Computed values

Within r²SCAN, Sc10Si3As3 in P-62m, hexagonal is found to have a modulus of rigidity (G) of 70.8 GPa, an elastic modulus (E) of 170 GPa, a transverse contraction ratio of 0.20, a D_calc of 4.04 g cm⁻³, a bulk modulus of elasticity of 93.1 GPa and a universal anisotropic index of 0.06. Tl2MoO4 in C2, monoclinic was studied in HISS, where its calculated widest band gap in the vicinity of the Fermi level equals 4.702 eV and its calculated energy of the lowest unoccupied state relative to the highest occupied state equals 4.702 eV. Within PET-OMat-S (machine-learned potential), ScTiAl4 in F-43m, cubic is found to have a softest optical mode frequency at q = 0 (negative if unstable) of 140.4 1/cm. NbNi2Pt6 in C2/m, monoclinic was studied in r²SCAN, where its logarithmic derivative of the magnetic moment with respect to volume equals 4.06 and its bulk modulus of elasticity equals 243 GPa. Within r²SCAN, Hf2Zn3Al in Fmmm, orthorhombic is found to have an ε_1 at 633 nm of 3.0 and an ε_2 at 633 nm of 17. Within r²SCAN, PbGdF5 in C2/c, monoclinic is found to have a Curie-Weiss temperature θ_CW of -0.63 K. Within r2SCAN+rVV10, Si73C27 glass (2.321 g/cc) (remark: a learned potential made the glass) is found to have an elastic modulus (E) of 138.051 GPa, an average distance between bonded atoms of 2.147 Å, a formation energy per atom (E_form) of 0.288 eV atom⁻¹ and a pressure of -5.185 GPa. Tm2Mo3Si4 in P21/c, monoclinic was studied in r²SCAN, where its mean Bader effective charge Q_B of Tm equals 1.49 e, its mean Bader effective charge Q_B of Mo equals 0.18 e and its mean Bader effective charge Q_B of Si equals -0.88 e. Within evGW0@r2SCAN, double perovskite Rb2NaInF6 is found to have a calculated band-gap energy of 9.97 eV. Within r²SCAN, Co3Al2Si in P4/mmm, tetragonal is found to have an ε_1 at 633 nm of 4.5 and an ε_2 at 633 nm of 11. LiAg3 in Pm-3m (on the lattice of PtAg3) was studied in PET-MAD-S 1.6 (machine-learned potential), where its softest optical mode frequency at q = 0 (negative if unstable) equals 77.23 1/cm. A C atom occupying an As lattice site (C_As) in α-BaZn2As2 in Pnma, orthorhombic (Wyckoff position 4c at (0.35, 0.25, 0.04), growth conditions giving the defect its lowest formation energy) was studied in r2SCAN with HSE06 band edges, where its formation energy ΔE_f with the Fermi level at the center of the bandgap equals 2.25 eV. BiSe2 in C2/m, monoclinic was studied in r2SCAN+rVV10, where its Bi RMS displacement per axis at 0 K equals 0.040 Å and its Se RMS displacement per axis at 0 K equals 0.047 Å. Within r²SCAN, Sc6Sn2P in P-62m, hexagonal is found to have a free-carrier plasma energy without interband screening of 2.13 eV, a minimum unscreened ħω_p over polarizations of 1.69 eV, a lowest plasmon frequency of 15.06 eV, a solar-weighted absorptance of an optically thick sample of 51 %, a visible light transmission (VLT) through a 10 nm film of 32 % and a width of the hyperbolic frequency range of 0.00 eV. Within r²SCAN, Ni5Ir in C2/m, monoclinic is found to have a magnetic moment on the iridium atom of 0.83 μ_B. RuPt8 in I4/mmm, tetragonal was studied in r²SCAN, where its interband part of Im ε(ω) at a photon energy of 0.5 eV equals 90, its interband part of Im ε(ω) at a photon energy of 0.75 eV equals 93, its interband part of Im ε(ω) at a photon energy of 1 eV equals 76, its interband part of Im ε(ω) at a photon energy of 1.25 eV equals 58, its interband part of Im ε(ω) at a photon energy of 1.5 eV equals 45 and its interband part of Im ε(ω) at a photon energy of 2 eV equals 26.